* triclinic FeRhSb4 (space group P-1): r2SCAN meta-GGA elastic shear modulus 58 GPa, E 139 GPa
* orthorhombic Rh5PtIn6 (space group Cmmm): r2SCAN meta-GGA bulk elastic modulus 170 GPa
* alpha-Ti3SiC2: r2SCAN meta-GGA average linear thermal expansion coefficient at 1000 K 9.0 10⁻⁶/K, average linear thermal expansion coefficient at 1300 K 9.1 10⁻⁶/K
* CaThBr6 (space group Pmma): r2SCAN+rVV10 nearest-neighbour Ca–Br distance 2.92 Å, nearest-neighbour Th–Br distance 2.94 Å
* Ir3Ge7 (110) (Im-3m)/PbSe (110) (Fm-3m) contact: r2SCAN+rVV10 with HSE06 band edges (remark: this method failed a lab check: a barrier's change between two metals on one substrate) Schottky barrier height for holes 0.23 eV
* interface between PtSn2 and 6H-SiC (000-1): r2SCAN with HSE06 band edges (remark: this method failed its lab check) Schottky barrier height for electrons 1.27 eV, Schottky barrier height for holes 1.64 eV
* monoclinic K3Mg2PaO6 (space group C2/m): HSE06 hybrid DFT theoretical minimum vertical gap between the valence and conduction bands 5.38 eV, theoretical SOC-corrected band gap 5.07 eV, theoretical direct gap E_g,dir with spin-orbit coupling included 5.19 eV
* AlTe (space group C2/m): r2SCAN+rVV10 area-normalized exfoliation energy 13.3 meV/Å^2, E_exf per atom 54 meV atom⁻¹, ionisation energy I of the free-standing layer 5.22 eV
* orthorhombic Si2(CN2)N2 (space group Aea2), cobalt on the silicon site: r2SCAN with HSE06 band edges (remark: further charges may be stable) ZPL energy for hole capture by the -2 charge state 3.21 eV, relaxation energy E_rel (hole capture, initial charge -2) 0.55 eV, mean phonon energy ħω for hole capture at q = -2 119 meV, lower limit on the Huang–Rhys factor for hole capture by a center of charge -2 4.6, classical barrier for nonradiative hole capture in charge state -2 3.26 eV, luminescence band maximum for radiative capture of a hole by the defect with charge -2 2.67 eV
* theta-MnN (space group I4/mmm), Co substituting for Mn, 1 in 16: r2SCAN meta-GGA electronic DOS in a window of about ±0.4 eV centered on the Fermi energy 0.298 states/eV per atom, spin polarization P close to the Fermi level -0.72 %, total magnetic moment per cell 2.416 μB, highest spin moment of any atom 3.429 μB
* rhombohedral In2Nb3S6 (space group R32): r2SCAN+rVV10 S quadrupolar coupling constant C_Q (absolute value) 3.32 MHz, highest S NQR frequency 1.82 MHz
* Sc4Pd2AuGa (space group R-3m): r2SCAN meta-GGA DOS at E_F with SOC 0.60 per eV per atom